B<sub>3</sub>V [R-3m, no. 166]; DFT-HSE06; cell volume V (hexagonal axes) 196.9 Å³; number of atoms in the cell 24; volume per atom 8.203 Å³
Cs2NaVO4 [P21/m]; PET-OMAD-S (machine-learned potential); cell volume V 304.3 Å³; number of formula units Z 2
CsH2PO4 [P21/m]; DFT (LDA); conventional cell volume 215.4 Å³; number of formula units Z 2
Ir<sub>2</sub>P<sub>2</sub>Y [P4/nmm, no. 129]; DFT-r2SCAN; unit cell volume 160.4 Å³; number of formula units Z 2
AlGa<sub>3</sub>In<sub>2</sub>N<sub>6</sub> [P3m1, no. 156]; DFT-PBEsol; cell volume 150.4 Å³; number of atoms in the cell 12
Cs<sub>2</sub>I<sub>6</sub>Th [P-3m1, no. 164]; DFT-PBEsol; unit cell volume (Z = 1) 414.6 Å³
SiSn [Pm-3m, no. 221]; DFT-PBEsol; volume of the conventional unit cell 41.15 Å³; number of atoms in the cell 2
Nb4MoIr3 [I4/mmm]; DFT-r2SCAN; volume of the conventional unit cell (Z = 2) 261.3 Å³
B<sub>3</sub>N<sub>4</sub>Sc [P-6m2, no. 187]; PBE+D3(BJ); volume of the conventional unit cell 87.40 Å³; number of atoms in the cell 8
corundum-type chromium sesquioxide; r²SCAN+U, at 300 K with vibrations; unit-cell volume (hexagonal axes, 30 atoms) 294.0 Å³
layered lithium cobalt dioxide [R-3m, no. 166]; DFT-PBE; volume of the conventional unit cell (hexagonal axes, 12 atoms) 99.12 Å³
Au2SnSb2 [R-3m]; DFT-r2SCAN; unit cell volume (hexagonal axes, Z = 3) 361.5 Å³